BaPdSi (space group P213)
functional: r2SCAN meta-GGA
minimum over directions of the r2SCAN phonon-limited resistivity ρ at 300 K: 38.87 micro-ohm cm

AlCuLu (space group P-62m, no. 189)
functional: r2SCAN meta-GGA
minimum over directions of the r2SCAN phonon-limited resistivity ρ at 300 K: 18.51 micro-ohm cm

ThCr2Si2-type Co2ScSi2
functional: r2SCAN meta-GGA
minimum over directions of the r2SCAN phonon-limited resistivity ρ at 300 K: 9.05 micro-ohm cm
ρ_max/ρ_min over crystal directions in r2SCAN: 2.09
phonon-limited resistivity at 77 K from the Ziman formula (r2SCAN): 1.39 micro-ohm cm
phonon-limited temperature coefficient of resistivity α (300 K): 0.40 % per K
electron transport lifetime τtr at 300 K (Drude model, r2SCAN): 20.5 fs
intraband plasma energy at the r2SCAN level: 4.15 eV

BaNi2Al9 (space group P6/mmm)
functional: r2SCAN meta-GGA
minimum over directions of the r2SCAN phonon-limited resistivity ρ at 300 K: 19.78 micro-ohm cm
ρ_max/ρ_min over crystal directions in r2SCAN: 1.5
phonon-limited resistivity at 77 K from the Ziman formula (r2SCAN): 3.36 micro-ohm cm
temperature coefficient of resistivity (TCR) due to electron-phonon scattering at 300 K, calculated with r2SCAN: 0.38 % per K
Drude scattering time τ at 300 K: 11.6 fs
intraband plasma energy at the r2SCAN level: 4.08 eV

BaPdSn3 (space group I4mm)
functional: r2SCAN meta-GGA
minimum over directions of the r2SCAN phonon-limited resistivity ρ at 300 K: 17.30 micro-ohm cm
ρ_max/ρ_min over crystal directions in r2SCAN: 1.62
phonon-limited resistivity at 77 K from the Ziman formula (r2SCAN): 4.05 micro-ohm cm
temperature coefficient of resistivity (TCR) due to electron-phonon scattering at 300 K, calculated with r2SCAN: 0.35 % per K
electron transport lifetime τtr at 300 K (Drude model, r2SCAN): 11.7 fs
intraband plasma energy at the r2SCAN level: 4.60 eV

NiCuBe3Zn (space group R3m)
functional: r2SCAN meta-GGA
minimum over directions of the r2SCAN phonon-limited resistivity ρ at 300 K: 10.68 micro-ohm cm
ρ_max/ρ_min over crystal directions in r2SCAN: 1.19
phonon-limited resistivity at 77 K from the Ziman formula (r2SCAN): 1.08 micro-ohm cm
phonon-limited temperature coefficient of resistivity α (300 K): 0.43 % per K
electron transport lifetime τtr at 300 K (Drude model, r2SCAN): 13.6 fs
intraband plasma energy at the r2SCAN level: 5.64 eV

RhZn (space group Pm-3m)
functional: r2SCAN meta-GGA
minimum over directions of the r2SCAN phonon-limited resistivity ρ at 300 K: 4.70 micro-ohm cm
ρ_max/ρ_min over crystal directions in r2SCAN: 1
Ziman resistivity ρe-ph at T = 77 K: 0.84 micro-ohm cm
temperature coefficient of resistivity (TCR) due to electron-phonon scattering at 300 K, calculated with r2SCAN: 0.35 % per K
electron transport lifetime τtr at 300 K (Drude model, r2SCAN): 19.6 fs
intraband plasma energy at the r2SCAN level: 7.30 eV

Pt5PbSi (space group P4/mmm)
functional: r2SCAN meta-GGA
minimum over directions of the r2SCAN phonon-limited resistivity ρ at 300 K: 18.28 micro-ohm cm

Hg2MgNa (space group Fm-3m, no. 225)
functional: r2SCAN meta-GGA
minimum over directions of the r2SCAN phonon-limited resistivity ρ at 300 K: 12.84 micro-ohm cm
ρ_max/ρ_min over crystal directions in r2SCAN: 1
phonon-limited resistivity at 77 K from the Ziman formula (r2SCAN): 2.98 micro-ohm cm
temperature coefficient of resistivity (TCR) due to electron-phonon scattering at 300 K, calculated with r2SCAN: 0.34 % per K
electron transport lifetime τtr at 300 K (Drude model, r2SCAN): 5.9 fs
intraband plasma energy at the r2SCAN level: 8.05 eV

RuScSi (space group P-62m, no. 189)
functional: r2SCAN meta-GGA
minimum over directions of the r2SCAN phonon-limited resistivity ρ at 300 K: 35.02 micro-ohm cm
ρ_max/ρ_min over crystal directions in r2SCAN: 11.23
phonon-limited resistivity at 77 K from the Ziman formula (r2SCAN): 8.90 micro-ohm cm
phonon-limited temperature coefficient of resistivity α (300 K): 0.40 % per K
electron transport lifetime τtr at 300 K (Drude model, r2SCAN): 9.2 fs
intraband plasma energy at the r2SCAN level: 2.44 eV

LiCa2Pt2 (space group Immm)
functional: r2SCAN meta-GGA
minimum over directions of the r2SCAN phonon-limited resistivity ρ at 300 K: 4.90 micro-ohm cm
ρ_max/ρ_min over crystal directions in r2SCAN: 2.47
phonon-limited resistivity at 77 K from the Ziman formula (r2SCAN): 1.46 micro-ohm cm
temperature coefficient of resistivity (TCR) due to electron-phonon scattering at 300 K, calculated with r2SCAN: 0.359 % per K
electron transport lifetime τtr at 300 K (Drude model, r2SCAN): 25.5 fs
intraband plasma energy at the r2SCAN level: 4.92 eV

Au5Mg (space group P-62m, no. 189)
functional: r2SCAN meta-GGA
minimum over directions of the r2SCAN phonon-limited resistivity ρ at 300 K: 5.60 micro-ohm cm
ρ_max/ρ_min over crystal directions in r2SCAN: 1.25
phonon-limited resistivity at 77 K from the Ziman formula (r2SCAN): 1.42 micro-ohm cm
temperature coefficient of resistivity (TCR) due to electron-phonon scattering at 300 K, calculated with r2SCAN: 0.34 % per K
Drude scattering time τ at 300 K: 13.0 fs
intraband plasma energy at the r2SCAN level: 7.61 eV

AuBiPb (space group P4/nmm, no. 129)
functional: r2SCAN meta-GGA
minimum over directions of the r2SCAN phonon-limited resistivity ρ at 300 K: 20.54 micro-ohm cm
ρ_max/ρ_min over crystal directions in r2SCAN: 1.3
phonon-limited resistivity at 77 K from the Ziman formula (r2SCAN): 5.29 micro-ohm cm
temperature coefficient of resistivity (TCR) due to electron-phonon scattering at 300 K, calculated with r2SCAN: 0.337 % per K
electron transport lifetime τtr at 300 K (Drude model, r2SCAN): 6.0 fs
intraband plasma energy at the r2SCAN level: 6.07 eV

MgAg2Cd (space group Fm-3m)
functional: r2SCAN meta-GGA
minimum over directions of the r2SCAN phonon-limited resistivity ρ at 300 K: 4.48 micro-ohm cm

Heusler InPd2Sc
functional: r2SCAN meta-GGA
minimum over directions of the r2SCAN phonon-limited resistivity ρ at 300 K: 16.92 micro-ohm cm
ρ_max/ρ_min over crystal directions in r2SCAN: 1
phonon-limited resistivity at 77 K from the Ziman formula (r2SCAN): 3.62 micro-ohm cm
temperature coefficient of resistivity (TCR) due to electron-phonon scattering at 300 K, calculated with r2SCAN: 0.344 % per K
electron transport lifetime τtr at 300 K (Drude model, r2SCAN): 8.3 fs
intraband plasma energy at the r2SCAN level: 5.90 eV

AlLiRh2 (space group Fm-3m, no. 225)
functional: r2SCAN meta-GGA
minimum over directions of the r2SCAN phonon-limited resistivity ρ at 300 K: 5.05 micro-ohm cm
ρ_max/ρ_min over crystal directions in r2SCAN: 1
phonon-limited resistivity at 77 K from the Ziman formula (r2SCAN): 0.77 micro-ohm cm
temperature coefficient of resistivity (TCR) due to electron-phonon scattering at 300 K, calculated with r2SCAN: 0.37 % per K
electron transport lifetime τtr at 300 K (Drude model, r2SCAN): 16.0 fs
intraband plasma energy at the r2SCAN level: 7.78 eV